Computed values

| formula | symmetry | theory | remark | result |
|---|---|---|---|---|
| SrGe on ZnO(10-10) | - | r2SCAN with HSE06 band edges | this method failed its lab check | Schottky barrier Φn -0.46 eV; Schottky barrier Φp 2.96 eV |
| SrCaAs2 | P-62m | DFT-r2SCAN | - | Kurtz–Perry effective second-harmonic generation coefficient dKP 2.68 pm/V; maximum SHG coefficient d for parallel pump and harmonic polarizations 3.88 pm/V; Miller's delta 0.009 pm/V |
| Sb₂TeS₂ | R3m, No. 160 | r2SCAN+rVV10 | - | area-normalized exfoliation energy 21.3 meV/Å^2; E_exf 60 meV/atom; vacuum potential jump across the isolated layer 0.91 eV; layer thickness z_max − z_min from atomic coordinates 6.65 angstrom |
| TiNi₉Ga₂ | P4/mmm, No. 123 | DFT-r2SCAN | - | mean Ti Bader volume 8.8 Å³; mean Ni Bader volume 11.5 Å³; mean Ga Bader volume 11.0 Å³ |